DFT results

Compound & Space group & System & Method & Result & measured \\
\hline
Zr2Ti2C3 & C2/m & - & r²SCAN+DMFT at 600 K with a fixed double counting & spectral weight on magnetic ions normalised to the total at the poorer edge of the DMFT energy gap, assigned 0 if there is no gap or a broad band sets it 0.00 %; electronic heat capacity coefficient by DMFT 6.65 mJ/(mol K²) & - \\
intermetallic Hf2PtGa2 & P4/mbm & - & DFT-r2SCAN & E above hull 28 meV/atom; cohesive energy 5.66 eV/atom; Fermi-level density of states 0.31 per eV per atom; bare Sommerfeld coefficient 3.65 mJ/(mol K²); ρ 13.24 g/cc; formation energy per atom including spin-orbit coupling -0.838 eV/atom & - \\
intermetallic AgGa2Al5 & I4/mmm & - & DFT-r2SCAN & E above hull 82 meV/atom; cohesive energy 3.24 eV/atom; Fermi-level density of states 0.30 per eV per atom; bare Sommerfeld coefficient 5.60 mJ/(mol K²); ρ 4.86 g/cc & - \\
Ca2Os2Ge2C & C2/m & - & DFT-r2SCAN & E above hull 0.0 meV/atom; cohesive energy 5.59 eV/atom; Fermi-level density of states 0.33 per eV per atom; bare Sommerfeld coefficient 5.46 mJ/(mol K²); ρ 8.07 g/cc; formation energy per atom including spin-orbit coupling -0.469 eV/atom & - \\
intermetallic Fe2Al9 & P21/c & - & DFT-r2SCAN & constant-volume heat capacity at 50 K 35 J/(mol K); constant-volume heat capacity at 100 K 117 J/(mol K); constant-volume heat capacity at 200 K 209 J/(mol K); constant-volume heat capacity at 298 K 241 J/(mol K); constant-volume heat capacity at 600 K 265 J/(mol K); constant-volume heat capacity at 1000 K 271 J/(mol K) & - \\
palladium indium antimonide Pd6InSb & P-6m2 & - & PBEsol+DMFT & Sommerfeld coefficient 6.816 mJ/(mol K²) & - \\
intermetallic Co2CuAl & Fm-3m & - & PBEsol+DMFT & Sommerfeld coefficient 23.432 mJ/(mol K²) & - \\
copper gallium aluminum oxide Cu2GaAlO4 & P-3m1 & - & DFT-r2SCAN & phonon contribution to the entropy (T = 50 K) 9.6 J/(mol K); phonon contribution to the entropy (T = 100 K) 36.8 J/(mol K); phonon contribution to the entropy (T = 200 K) 94.4 J/(mol K); phonon contribution to the entropy (T = 298 K) 146.4 J/(mol K); phonon contribution to the entropy (T = 600 K) 264.0 J/(mol K); phonon contribution to the entropy (T = 1000 K) 360.0 J/(mol K) & - \\
half-Heusler lithium zinc arsenide (LiZnAs) & - & - & DFT-r2SCAN & phonon contribution to the entropy (T = 50 K) 7.5 J/(mol K); phonon contribution to the entropy (T = 100 K) 27.0 J/(mol K); phonon contribution to the entropy (T = 200 K) 62.4 J/(mol K); phonon contribution to the entropy (T = 298 K) 88.5 J/(mol K); phonon contribution to the entropy (T = 600 K) 138.0 J/(mol K); phonon contribution to the entropy (T = 1000 K) 175.5 J/(mol K) & - \\
cesium nickel indium fluoride Cs2Ni3InF12 & R-3m & - & r²SCAN+U & E above hull 0.0 meV/atom; Fermi-level density of states 0.018 per eV per atom; bare Sommerfeld coefficient 0.7 mJ/(mol K²); ρ 4.64 g/cc & - \\
intermetallic NbCo2Zn & Fm-3m & - & PBEsol+DMFT & Sommerfeld coefficient 17.204 mJ/(mol K²) & - \\
intermetallic ScTiGa2 & P4/mmm & - & DFT-r2SCAN & E above hull 55 meV/atom; cohesive energy 4.15 eV/atom; Fermi-level density of states 0.66 per eV per atom; bare Sommerfeld coefficient 6.20 mJ/(mol K²); ρ 5.71 g/cc & - \\
cesium copper ruthenium oxide CsCuRu2O8 & R-3 & - & DFT-r2SCAN & E above hull 57 meV/atom; cohesive energy 4.33 eV/atom; Fermi-level density of states 0.25 per eV per atom; bare Sommerfeld coefficient 7.2 mJ/(mol K²); ρ 4.31 g/cc & - \\
Gd2Pd6In & P-3m1 & -1.5% uniaxial strain along [0001] & PBEsol+DMFT & Sommerfeld coefficient 6.642 mJ/(mol K²) & - \\
intermetallic Pd8Pt3Au & P-1 & - & DFT-r2SCAN & E above hull 17 meV/atom; cohesive energy 4.47 eV/atom; Fermi-level density of states 1.30 per eV per atom; bare Sommerfeld coefficient 36.8 mJ/(mol K²); ρ 14.84 g/cc; formation energy per atom including spin-orbit coupling -0.034 eV/atom & - \\
intermetallic LaNi & P21/m & - & PBEsol+DMFT & Sommerfeld coefficient 4.180 mJ/(mol K²) & LaNi (Cmcm): Sommerfeld coefficient 5 mJ/(mol K²) \\